DFT results

r2SCAN+rVV10 gives Fm-3m Pt(100) on P4/nmm WO3(001) a shortest distance across of 2.01 Å and an interface dipole of -0.824 eV.

r2SCAN+rVV10 gives an orthorhombic VB (010)/orthorhombic Cu2MgSiS4 (010) stack a shortest distance across of 2.06 Å and an interface dipole of -0.82 eV.

r2SCAN+rVV10 predicts that an orthorhombic Ag3Sn (001)/tetragonal NbO2 (100) stack has a shortest distance across of 2.19 Å and an interface dipole of 0.626 eV.

r2SCAN+rVV10 gives P6/mmm ScB2(11-20) on I-42m Ag2BaGeS4(100) a shortest distance across of 1.87 Å and an interface dipole of -1.35 eV.

r2SCAN+rVV10 predicts that a tetragonal MnPd (101)/monoclinic CaAl4O7 (100) stack has a shortest distance across of 1.96 Å and an interface dipole of 2.20 eV.

r2SCAN+rVV10 predicts that a hexagonal InGaO3 (0001)/SiO2 (110) (I-42d) stack has a shortest distance across of 1.60 Å.

r2SCAN+rVV10 predicts that a tetragonal NbAs (101)/4H SiC (10-10) stack has a shortest distance across of 2.02 Å and an interface dipole of -0.150 eV.

r2SCAN+rVV10 predicts that a cubic LaSe (100)/tetragonal HgCdTe2 (001) [zincblende (100)] stack has a shortest distance across of 3.12 Å and an interface dipole of -1.51 eV.

r2SCAN+rVV10 predicts that a tetragonal Hf3Si2 (100)/cubic SiC2N4 (110) stack has a shortest distance across of 2.19 Å and an interface dipole of -1.46 eV.

r2SCAN+rVV10 predicts that Fd-3m Bi2Ir2O7(110) on P-4m2 InGaAs2(100) [zincblende (110)] has a shortest distance across of 1.92 Å and an interface dipole of -0.209 eV.

r2SCAN+rVV10 gives a cubic Pt (110)/cubic Ca3BiN (110) stack a shortest distance across of 2.17 Å.

r2SCAN+rVV10 predicts that a tetragonal Si3Ge (110) [diamond structure (100)]/tetragonal ZnGeAs2 (100) stack, lattice match 2 has a shortest distance across of 2.33 Å.